DFT results

DFT (r2SCAN) predicts that MnAl (space group I4₁/amd) has a transport spin polarisation P_t (negative for minority spin) of 54 %, a min. plasma freq. over all directions of 3.52 eV, a maximum directional plasma frequency ω_p,max of 5.09 eV, an electron mean free path–resistivity product λρ_0 of 15.5 10⁻¹⁶ Ω m², a (ρλ)_min (best transport axis) of 14.1 10⁻¹⁶ Ω m² and a ρλ figure of merit along the least favorable axis of 19.3 10⁻¹⁶ Ω m².

HSE03 predicts that HfNbZnIn (space group P4mm) has a lowest optical-branch frequency at the BZ center (negative for an imaginary mode) of 92.58 cm-1.

DFT (r2SCAN) predicts that L12 TiCo₃ (space group Pm-3m) has a ρ of 8.08 g/cm3, a cohesive energy (E_coh) of 4.88 eV per atom and a total DOS at the Fermi energy of 0.85 per eV per atom.

r2SCAN+rVV10 predicts that Ti2SnS6 (space group P-3m1) has a lowest optical-branch frequency at the BZ center (negative for an imaginary mode) of 24.43 cm-1.